First-principles data

AsSi₂TaO₈ (space group I4̄m2) | DFT (PBE) | unit-cell volume: 259.9 Å³ | number of atoms in the cell: 24 | volume per atom: 10.83 Å³
Al₃Pd₂Hf₃ (space group P6̄2m) | HSE06 hybrid DFT | volume of the unit cell (8 atoms): 146.6 Å³
PtPdLaCa (space group F4̄3m) | r2SCAN meta-GGA | volume of the unit cell: 366.2 Å³ | number of formula units Z: 4 | volume per atom: 22.89 Å³
AlRuWTi (space group F4̄3m) | DFT (PBEsol) | cell volume: 236.6 Å³ | number of formula units Z: 4
Sn₂Ru₃Nb₂ (space group R3m) | mBEEF | volume of the conventional unit cell (hexagonal axes): 360.8 Å³ | number of atoms in the cell: 21
TiTa2NbO8 (space group Immm) | MACE-MPA-0 (machine-learned potential) | unit cell volume (24 atoms): 282.5 Å³ | volume per atom: 11.77 Å³
β-AlGaO₃ | HSE06 hybrid DFT | conventional cell volume (Z = 4): 196.8 Å³ | volume per atom: 9.840 Å³
RuCdBa₂O₆ (space group C2/m) | r2SCAN meta-GGA | volume of the conventional unit cell: 286.4 Å³ | number of formula units Z: 2
InAu₃Y₄ (space group P4/mmm) | r2SCAN meta-GGA | unit-cell volume (Z = 1): 191.8 Å³
kesterite-type ZnCu₂GeS₄ | revPBE | unit cell volume (16 atoms): 314.1 Å³
Si₃Ge₂Sn (space group I4̄m2) | SevenNet-0 (machine-learned potential) | volume of the conventional unit cell: 282.2 Å³ | number of formula units Z: 2
alpha-AgGaO2 (space group R-3m) | SevenNet-l3i5 (machine-learned potential) | cell volume (hexagonal axes): 150.6 Å³ | number of formula units Z: 3 | volume per atom: 12.55 Å³
AlGaN₂ (space group R3m) | DFT (PBE) | volume of the conventional unit cell (hexagonal axes, 12 atoms): 134.4 Å³
HfZrO₄ (space group I4₁/a) | r2SCAN meta-GGA | conventional cell volume: 267.0 Å³ | number of formula units Z: 4
BiAgSeF₂ (space group Cmcm) | r2SCAN meta-GGA | unit cell volume (20 atoms): 434.6 Å³
WNaKCl₆ (space group F4̄3m) | WC | cell volume V (Z = 4): 876.4 Å³